Q: What does r2SCAN meta-GGA give for CaHf4(PO4)6 [R-3] (at 300 K)?
A: The isochoric heat capacity per unit volume is 1.89 MJ/(m³ K).

Task: estimate the r2SCAN meta-GGA result for rhombohedral silver tantalate [R3c] (at a temperature of 300 K).
Answer: isochoric heat capacity per unit volume 2.82 MJ/(m³ K) and cubic-to-harmonic force ratio in percent at classical thermal displacements 16

Task: estimate the r²SCAN+U result for Ta$_3$W(PO$_4$)$_6$ [R3] (at a temperature of 300 K).
Answer: isochoric heat capacity per unit volume 1.87 MJ/(m³ K)